Computed values

cubic Sc4C3 (I-43d, no. 220); G0W0@r²SCAN; calculated band gap by G0W0 0.99 eV
MgCO3 (Pnma); G0W0@r²SCAN; calculated band gap by G0W0 8.61 eV